DFT results

Formula	Symmetry	Method	Unit cell volume (28 atoms) [Å³]
Fe2SiO4	Pnma	B3LYP	316.1